Calculated properties

GGA-PBEsol run on Ag4Mg2Ba (I4/mmm, no. 139) finished: conventional cell volume = 301.4 Å³, number of atoms in the cell = 14
r²SCAN run on RuRb2O2Cl4 (I4/mmm, no. 139) finished: conventional cell volume (18 atoms) = 467.0 Å³
LAK run on SnTe (P63/mmc, no. 194) finished: conventional cell volume = 142.5 Å³, number of formula units Z = 2
r²SCAN run on GaV3C2 (P63/mmc, no. 194) finished: conventional cell volume = 130.1 Å³, number of formula units Z = 2
r²SCAN run on Sn2La6N (Fm-3m, no. 225) finished: conventional cell volume = 1074 Å³, number of atoms in the cell = 36
GGA-PBEsol run on In2KNaO2 (Cm, no. 8) finished: conventional cell volume = 244.6 Å³, number of atoms in the cell = 12, volume per atom = 20.39 Å³
r²SCAN run on HfBiKS4 (Pmma, no. 51) finished: conventional cell volume (14 atoms) = 406.0 Å³
SevenNet-l3i5 (machine-learned potential) run on orthorhombic ZnSnN2 (Pna21) finished: conventional cell volume = 223.3 Å³, number of atoms in the cell = 16, volume per atom = 13.96 Å³